First-principles data

formula  symmetry  case  method  ρλ along the c-axis [10⁻¹⁶ Ω m²]
RuCuSrGe2  #119  -  r2SCAN meta-GGA  26.24
Ni2Au2AsP  #99  -  r2SCAN meta-GGA  10.61
Mo2ZrCN2  #107  keeping the ZrNb2CN2 lattice  DFT (PBEsol)  64.51
MgCdCu  P4/nmm  -  DFT (PBEsol)  10.76
In2Ag2MgSr  #164  -  DFT (PBEsol)  27.38
InAg2  #160  -  r2SCAN+D3(BJ)-ATM  10.25